| Crystal | Symmetry | Case | Theory | Remark | Binding energy Eb of the defect pair (negative for attraction) [eV] |
|---|---|---|---|---|---|
| Ga₈BiSe₇ | Aem2, orthorhombic | far pair | PET-OMat-S+D3(BJ) (machine-learned potential) | doubtful: the cell, or its vacuum, may be too small for this result | -0.032 |
| Hf₃Ti₃TeS₅Se₆ | P3, trigonal | far pair | rVV10 | doubtful: the reference from which the result counts may be unsound | -0.458 |
| Sr₂TaNb₄CO₈ | C2, monoclinic | far pair | hybrid DFT (HSE06) | doubtful: it includes the strain energy of another functional's geometry | 0.416 |
| Ga14Se7Bi2Te12 | P1 | middle pair | MS-PBEl | doubtful: it includes the strain energy of another functional's geometry | -0.067 |
| In₄Al₄S₇I | P1, triclinic | close pair | DFT (r2SCAN) | doubtful: it includes the strain energy of another functional's geometry | 0.442 |
| Ta4Ir4Al7Pb | Fmm2 | close pair | HSEsol | doubtful: it includes the strain energy of another functional's geometry | -0.195 |